PBE+D3(BJ) run on molybdenum(III) bromide (P6_3/mcm, no. 193) (remark: doubtful: the k-mesh, or the interpolation on it, may be too coarse; other calculations of this phase find no net moment) finished: total spin moment = 2.17 μB/formula unit
r²SCAN run on CrNi12Ti3 (P4/mmm, no. 123) finished: net magnetic moment = 2.60 μB per formula unit
GGA-PBEsol run on Li7Ti2Ag6 (I4/mmm) finished: magnetic moment per formula unit = 0.00 μB
r2SCAN+rVV10 run on I6MgPu (P-31m, no. 162) finished: total magnetic moment = 0.00 μB/formula unit